Computed values

According to r²SCAN, CuPdO2 (copper palladium oxide) [Pmna] (at T = 600 K) has a frequency below which heat is carried in 100 nm grains (50%) of 97 cm-1 and a frequency below which heat is carried in 100 nm grains (90%) of 212 cm-1.
At the r²SCAN level, InAlN2 [I-42d] (at 600 K) shows a frequency below which heat is carried in 100 nm grains (50%) of 96 cm-1 and a frequency below which heat is carried in 100 nm grains (90%) of 319 cm-1.
At the r²SCAN level, Na2BO2(OH) [Pnma] (at T = 300 K) shows a frequency below which heat is carried in 100 nm grains (50%) of 95 cm-1.
According to r²SCAN, LiCa2SiN3 [P21/c] (at T = 600 K) has a frequency below which heat is carried in 100 nm grains (50%) of 75 cm-1 and a frequency below which heat is carried in 100 nm grains (90%) of 353 cm-1.
At the r²SCAN+rVV10 level, ilmenite-type TlSbO3 [R-3] (at 300 K) shows a frequency below which heat is carried in 100 nm grains (50%) of 120 cm-1 and a frequency below which heat is carried in 100 nm grains (90%) of 303 cm-1.
According to r²SCAN+U, KV(SO4)2 [C2/m] (at T = 300 K) has a frequency below which heat is carried in 100 nm grains (90%) of 386 cm-1.
At the r²SCAN level, L10 MnPd [P4/mmm] (at 600 K) shows a frequency below which heat is carried in 100 nm grains (50%) of 112 cm-1 and a frequency below which heat is carried in 100 nm grains (90%) of 181 cm-1.
According to r²SCAN, Li10Zn4O9 (lithium zinc oxide) [P42/nmc] (at T = 300 K) has a frequency below which heat is carried in 100 nm grains (50%) of 78 cm-1 and a frequency below which heat is carried in 100 nm grains (90%) of 273 cm-1.
According to r²SCAN+rVV10, La4N2Se3 [C2/c] (at T = 300 K) has a frequency below which heat is carried in 100 nm grains (50%) of 55 cm-1 and a frequency below which heat is carried in 100 nm grains (90%) of 160 cm-1.
At the r²SCAN level, O-form phosphoric anhydride (at T = 600 K) shows a frequency below which heat is carried in 100 nm grains (50%) of 183 cm-1.
According to r²SCAN, Mg2RhIrO8 (magnesium rhodium iridium oxide) [Cmmm] (at T = 600 K) has a frequency below which heat is carried in 100 nm grains (50%) of 115 cm-1 and a frequency below which heat is carried in 100 nm grains (90%) of 246 cm-1.
At the r²SCAN level, Ga2GeO5 [Cmcm] (at T = 300 K) shows a frequency below which heat is carried in 100 nm grains (50%) of 109 cm-1 and a frequency below which heat is carried in 100 nm grains (90%) of 377 cm-1.
At the r²SCAN level, BaCu2V2O8 [I-42d] (at 600 K) shows a frequency below which heat is carried in 100 nm grains (50%) of 43 cm-1 and a frequency below which heat is carried in 100 nm grains (90%) of 271 cm-1.
At the r²SCAN level, half-Heusler ZrCoSb (at T = 600 K) shows a frequency below which heat is carried in 100 nm grains (50%) of 125 cm-1 and a frequency below which heat is carried in 100 nm grains (90%) of 192 cm-1.
At the r²SCAN level, Ba2ZnSe2F2 [P-4m2] (at T = 300 K) shows a frequency below which heat is carried in 100 nm grains (50%) of 64 cm-1 and a frequency below which heat is carried in 100 nm grains (90%) of 197 cm-1.
At the r²SCAN level, Cu2ZnO4 (copper zinc oxide) [R3m] (at T = 300 K) shows a frequency below which heat is carried in 100 nm grains (50%) of 89 cm-1 and a frequency below which heat is carried in 100 nm grains (90%) of 226 cm-1.
At the r²SCAN level, AgPd(SO4)2 [C2/m] (at T = 300 K) shows a frequency below which heat is carried in 100 nm grains (90%) of 225 cm-1.
At the r²SCAN+U level, AlCrMoO6 (aluminum chromium molybdenum oxide) [P42nm] (at T = 600 K) shows a frequency below which heat is carried in 100 nm grains (50%) of 126 cm-1 and a frequency below which heat is carried in 100 nm grains (90%) of 300 cm-1.
According to r²SCAN+rVV10, ordered WTe1.5Se0.5 [Pm] (at T = 300 K) has a frequency below which heat is carried in 100 nm grains (50%) of 54 cm-1 and a frequency below which heat is carried in 100 nm grains (90%) of 101 cm-1.
At the r²SCAN+rVV10 level, BaSrAuAs (barium strontium gold arsenide) [F-43m] (at T = 300 K) shows a frequency below which heat is carried in 100 nm grains (50%) of 69 cm-1 and a frequency below which heat is carried in 100 nm grains (90%) of 119 cm-1.
At the r²SCAN level, Sc2SiS [R-3m] (at 600 K) shows a frequency below which heat is carried in 100 nm grains (50%) of 139 cm-1 and a frequency below which heat is carried in 100 nm grains (90%) of 220 cm-1.
At the r²SCAN+U level, La2CoCrO6 (lanthanum cobalt chromium oxide) [P21/c] (at T = 300 K) shows a frequency below which heat is carried in 100 nm grains (50%) of 79 cm-1 and a frequency below which heat is carried in 100 nm grains (90%) of 305 cm-1.
According to r²SCAN, PbGa2O4 (lead gallium oxide) [Ama2] (at T = 300 K) has a frequency below which heat is carried in 100 nm grains (50%) of 64 cm-1 and a frequency below which heat is carried in 100 nm grains (90%) of 339 cm-1.
At the r²SCAN+rVV10 level, La2ZnSe4 (lanthanum zinc selenide) [Fd-3m] (at T = 300 K) shows a frequency below which heat is carried in 100 nm grains (50%) of 38 cm-1 and a frequency below which heat is carried in 100 nm grains (90%) of 96 cm-1.
At the r²SCAN+U level, LiMnFeO4 (lithium manganese iron oxide) [Imma] (at T = 300 K) shows a frequency below which heat is carried in 100 nm grains (50%) of 109 cm-1 and a frequency below which heat is carried in 100 nm grains (90%) of 266 cm-1.
According to r²SCAN+rVV10, CaYBiSe4 (calcium yttrium bismuth selenide) [P2/m] (at T = 600 K) has a frequency below which heat is carried in 100 nm grains (50%) of 54 cm-1 and a frequency below which heat is carried in 100 nm grains (90%) of 152 cm-1.
At the r²SCAN+U level, Ba2CoGe2O7 [P-421m] (at T = 300 K) shows a frequency below which heat is carried in 100 nm grains (50%) of 49 cm-1 and a frequency below which heat is carried in 100 nm grains (90%) of 316 cm-1.
At the r²SCAN+rVV10 level, KTlO (potassium thallium oxide) [C2/m] (at T = 300 K) shows a frequency below which heat is carried in 100 nm grains (50%) of 39 cm-1 and a frequency below which heat is carried in 100 nm grains (90%) of 123 cm-1.
According to r²SCAN+U, Mg4MnO5 (magnesium manganese oxide) [C2/m] (at T = 600 K) has a frequency below which heat is carried in 100 nm grains (50%) of 157 cm-1 and a frequency below which heat is carried in 100 nm grains (90%) of 418 cm-1.
According to r²SCAN+rVV10, CaLa2Se4 (calcium lanthanum selenide) [I-42d] (at T = 300 K) has a frequency below which heat is carried in 100 nm grains (50%) of 51 cm-1 and a frequency below which heat is carried in 100 nm grains (90%) of 137 cm-1.
According to r²SCAN, Ga2SiO4F2 [Pnma] (at T = 600 K) has a frequency below which heat is carried in 100 nm grains (50%) of 87 cm-1 and a frequency below which heat is carried in 100 nm grains (90%) of 239 cm-1.
According to r²SCAN, SrN (strontium mononitride) [C2/m] (at T = 300 K) has a frequency below which heat is carried in 100 nm grains (50%) of 68 cm-1 and a frequency below which heat is carried in 100 nm grains (90%) of 144 cm-1.